First-principles data

[r²SCAN] Y11In9Ga4 (space group Cmmm): convex hull distance ΔE_hull = 30 meV atom⁻¹, energy of cohesion = 3.91 eV atom⁻¹, total density of states (TDOS) at EF = 0.35 per eV per atom, bare Sommerfeld coefficient = 19.7 mJ/(mol K²), density ρ = 6.31 g/cc
[r²SCAN] Sn4Sc3Ca2 (space group P21/c, #14): convex hull distance ΔE_hull = 0.0 meV atom⁻¹, energy of cohesion = 4.03 eV atom⁻¹, total density of states (TDOS) at EF = 0.27 per eV per atom, bare Sommerfeld coefficient = 5.76 mJ/(mol K²), density ρ = 4.88 g/cc, ΔEf with SOC = -0.776 eV atom⁻¹
[r²SCAN] Zn3Au2Sc (space group P6/mmm, #191): convex hull distance ΔE_hull = 25 meV atom⁻¹, energy of cohesion = 2.99 eV atom⁻¹, total density of states (TDOS) at EF = 0.31 per eV per atom, bare Sommerfeld coefficient = 4.32 mJ/(mol K²), density ρ = 10.4 g/cc, ΔEf with SOC = -0.460 eV atom⁻¹
[r²SCAN] Zn3La2 (space group Cmcm, #63): convex hull distance ΔE_hull = 34 meV atom⁻¹, energy of cohesion = 2.79 eV atom⁻¹, total density of states (TDOS) at EF = 0.92 per eV per atom, bare Sommerfeld coefficient = 10.85 mJ/(mol K²), density ρ = 6.46 g/cc
[r²SCAN] InNi8Fe2 (space group C2/m, #12): convex hull distance ΔE_hull = 85 meV atom⁻¹, energy of cohesion = 4.50 eV atom⁻¹, total density of states (TDOS) at EF = 0.67 per eV per atom, bare Sommerfeld coefficient = 17.4 mJ/(mol K²), density ρ = 9.07 g/cc
[r²SCAN] GaZn3Mg2 (space group Cm, #8): convex hull distance ΔE_hull = 45 meV atom⁻¹, energy of cohesion = 1.90 eV atom⁻¹, total density of states (TDOS) at EF = 0.26 per eV per atom, bare Sommerfeld coefficient = 3.66 mJ/(mol K²), density ρ = 5.08 g/cc
[r²SCAN] ordered W0.25Mo0.75 (space group Cmcm, #63): convex hull distance ΔE_hull = 3 meV atom⁻¹, energy of cohesion = 6.22 eV atom⁻¹, total density of states (TDOS) at EF = 0.49 per eV per atom, bare Sommerfeld coefficient = 1.16 mJ/(mol K²), density ρ = 12.46 g/cc, ΔEf with SOC = 0.005 eV atom⁻¹
[r²SCAN] Fe3Ni (space group P4/mmm): convex hull distance ΔE_hull = 42 meV atom⁻¹, energy of cohesion = 4.69 eV atom⁻¹, total density of states (TDOS) at EF = 0.64 per eV per atom, bare Sommerfeld coefficient = 6.04 mJ/(mol K²), density ρ = 8.10 g/cc
[r2SCAN+rVV10] Ga2AgCuPo2Se2 (space group C2, #5): convex hull distance ΔE_hull = 78 meV atom⁻¹, energy of cohesion = 3.23 eV atom⁻¹, total density of states (TDOS) at EF = 0.002 per eV per atom, bare Sommerfeld coefficient = 0.040 mJ/(mol K²), density ρ = 6.83 g/cc, ΔEf with SOC = -0.228 eV atom⁻¹
[r2SCAN+rVV10] Ag4Sr3Sb4 (space group Immm, #71): convex hull distance ΔE_hull = 7 meV atom⁻¹, energy of cohesion = 3.40 eV atom⁻¹, total density of states (TDOS) at EF = 0.15 per eV per atom, bare Sommerfeld coefficient = 3.8 mJ/(mol K²), density ρ = 6.88 g/cc, ΔEf with SOC = -0.706 eV atom⁻¹
[r²SCAN] Pt5CoSb (space group P4/mmm, #123): convex hull distance ΔE_hull = 4 meV atom⁻¹, energy of cohesion = 5.31 eV atom⁻¹, total density of states (TDOS) at EF = 0.46 per eV per atom, bare Sommerfeld coefficient = 7.56 mJ/(mol K²), density ρ = 16.53 g/cc, ΔEf with SOC = -0.184 eV atom⁻¹
[r2SCAN+rVV10] TaZr2Se6 (space group C2/m, #12): convex hull distance ΔE_hull = 41 meV atom⁻¹, energy of cohesion = 5.38 eV atom⁻¹, total density of states (TDOS) at EF = 0.31 per eV per atom, bare Sommerfeld coefficient = 6.57 mJ/(mol K²), density ρ = 6.21 g/cc, ΔEf with SOC = -1.317 eV atom⁻¹
[r²SCAN] Ga2Co2Ca (space group I4/mmm, #139): convex hull distance ΔE_hull = 166 meV atom⁻¹, energy of cohesion = 3.64 eV atom⁻¹, total density of states (TDOS) at EF = 0.25 per eV per atom, bare Sommerfeld coefficient = 2.90 mJ/(mol K²), density ρ = 5.89 g/cc
[r2SCAN+rVV10] AgRhBa4 (space group C2/c, #15): convex hull distance ΔE_hull = 29 meV atom⁻¹, energy of cohesion = 3.16 eV atom⁻¹, total density of states (TDOS) at EF = 0.39 per eV per atom, bare Sommerfeld coefficient = 5.46 mJ/(mol K²), density ρ = 5.15 g/cc
[r2SCAN+rVV10] La2Ga2BrCl (space group P3m1): convex hull distance ΔE_hull = 11 meV atom⁻¹, energy of cohesion = 4.50 eV atom⁻¹, total density of states (TDOS) at EF = 0.11 per eV per atom, bare Sommerfeld coefficient = 1.62 mJ/(mol K²), density ρ = 5.24 g/cc
[r2SCAN+U+rVV10] MoRb2CsCl8 (space group P2/m, #10): convex hull distance ΔE_hull = 56 meV atom⁻¹, total density of states (TDOS) at EF = 0.05 per eV per atom, bare Sommerfeld coefficient = 1.4 mJ/(mol K²), density ρ = 3.27 g/cc
[r²SCAN] Cr4GeAsN2 (space group P-6m2, #187): convex hull distance ΔE_hull = 140 meV atom⁻¹, energy of cohesion = 4.18 eV atom⁻¹, total density of states (TDOS) at EF = 0.15 per eV per atom, bare Sommerfeld coefficient = 2.88 mJ/(mol K²), density ρ = 6.67 g/cc
[r²SCAN] ZnNb3Ta6 (space group P21/m, #11): convex hull distance ΔE_hull = 51 meV atom⁻¹, energy of cohesion = 6.84 eV atom⁻¹, total density of states (TDOS) at EF = 0.98 per eV per atom, bare Sommerfeld coefficient = 23.1 mJ/(mol K²), density ρ = 13.46 g/cc, ΔEf with SOC = 0.006 eV atom⁻¹
[r²SCAN] Zn2Ni2La (space group I4/mmm, #139): convex hull distance ΔE_hull = 64 meV atom⁻¹, energy of cohesion = 3.55 eV atom⁻¹, total density of states (TDOS) at EF = 0.55 per eV per atom, bare Sommerfeld coefficient = 6.45 mJ/(mol K²), density ρ = 7.59 g/cc
[r2SCAN+rVV10] Bi5ZnBa2 (space group I4mm, #107): convex hull distance ΔE_hull = 118 meV atom⁻¹, energy of cohesion = 2.86 eV atom⁻¹, total density of states (TDOS) at EF = 0.43 per eV per atom, bare Sommerfeld coefficient = 8.08 mJ/(mol K²), density ρ = 8.42 g/cc, ΔEf with SOC = -0.515 eV atom⁻¹
[r²SCAN] Sn2In3CuCa3 (space group P-62m, #189): convex hull distance ΔE_hull = 24 meV atom⁻¹, energy of cohesion = 3.19 eV atom⁻¹, total density of states (TDOS) at EF = 0.23 per eV per atom, bare Sommerfeld coefficient = 4.86 mJ/(mol K²), density ρ = 5.58 g/cc, ΔEf with SOC = -0.538 eV atom⁻¹
[r²SCAN] CrTiSi (space group P-62m, #189): convex hull distance ΔE_hull = 1 meV atom⁻¹, energy of cohesion = 4.83 eV atom⁻¹, total density of states (TDOS) at EF = 0.32 per eV per atom, bare Sommerfeld coefficient = 2.28 mJ/(mol K²), density ρ = 5.11 g/cc
[r²SCAN] Pb2Cd2EuCa (space group P3m1, #156): convex hull distance ΔE_hull = 0.0 meV atom⁻¹, energy of cohesion = 2.55 eV atom⁻¹, total density of states (TDOS) at EF = 0.13 per eV per atom, bare Sommerfeld coefficient = 1.80 mJ/(mol K²), density ρ = 8.09 g/cc, ΔEf with SOC = -0.554 eV atom⁻¹
[r²SCAN] SnAuPdLa (space group P-6m2, #187): convex hull distance ΔE_hull = 57 meV atom⁻¹, energy of cohesion = 4.49 eV atom⁻¹, total density of states (TDOS) at EF = 0.51 per eV per atom, bare Sommerfeld coefficient = 4.80 mJ/(mol K²), density ρ = 10.06 g/cc, ΔEf with SOC = -0.816 eV atom⁻¹
[r²SCAN] AuRh2La2Si3 (space group Amm2, #38): convex hull distance ΔE_hull = 2 meV atom⁻¹, energy of cohesion = 5.58 eV atom⁻¹, total density of states (TDOS) at EF = 0.52 per eV per atom, bare Sommerfeld coefficient = 9.76 mJ/(mol K²), density ρ = 8.15 g/cc, ΔEf with SOC = -1.068 eV atom⁻¹
[r²SCAN] HfScSi4 (space group Amm2, #38): convex hull distance ΔE_hull = 22 meV atom⁻¹, energy of cohesion = 5.40 eV atom⁻¹, total density of states (TDOS) at EF = 0.25 per eV per atom, bare Sommerfeld coefficient = 3.48 mJ/(mol K²), density ρ = 5.64 g/cc, ΔEf with SOC = -0.553 eV atom⁻¹
[r²SCAN] Sc6SbP3S2 (space group C2/m, #12): convex hull distance ΔE_hull = 46 meV atom⁻¹, energy of cohesion = 5.31 eV atom⁻¹, total density of states (TDOS) at EF = 0.32 per eV per atom, bare Sommerfeld coefficient = 9.0 mJ/(mol K²), density ρ = 3.88 g/cc, ΔEf with SOC = -1.746 eV atom⁻¹
[r²SCAN] CoTi2Ge2 (space group C2/m, #12): convex hull distance ΔE_hull = 72 meV atom⁻¹, energy of cohesion = 4.91 eV atom⁻¹, total density of states (TDOS) at EF = 0.67 per eV per atom, bare Sommerfeld coefficient = 7.90 mJ/(mol K²), density ρ = 6.79 g/cc
[r²SCAN] Au2La6CN (space group P21/c, #14): convex hull distance ΔE_hull = 15 meV atom⁻¹, energy of cohesion = 5.04 eV atom⁻¹, total density of states (TDOS) at EF = 0.75 per eV per atom, bare Sommerfeld coefficient = 17.7 mJ/(mol K²), density ρ = 7.93 g/cc, ΔEf with SOC = -0.769 eV atom⁻¹
[r²SCAN] NiV3Nb2 (space group R-3m, #166): convex hull distance ΔE_hull = 42 meV atom⁻¹, energy of cohesion = 5.36 eV atom⁻¹, total density of states (TDOS) at EF = 1.09 per eV per atom, bare Sommerfeld coefficient = 15.42 mJ/(mol K²), density ρ = 7.60 g/cc
[r²SCAN] La2ZnSn (space group P4/mmm): convex hull distance ΔE_hull = 104 meV atom⁻¹, energy of cohesion = 3.74 eV atom⁻¹, total density of states (TDOS) at EF = 0.60 per eV per atom, bare Sommerfeld coefficient = 5.60 mJ/(mol K²), density ρ = 6.63 g/cc, ΔEf with SOC = -0.596 eV atom⁻¹
[r²SCAN] Sn6Ir4Sr (space group I-42m, #121): convex hull distance ΔE_hull = 0.0 meV atom⁻¹, energy of cohesion = 4.98 eV atom⁻¹, total density of states (TDOS) at EF = 0.19 per eV per atom, bare Sommerfeld coefficient = 5.1 mJ/(mol K²), density ρ = 10.84 g/cc, ΔEf with SOC = -0.431 eV atom⁻¹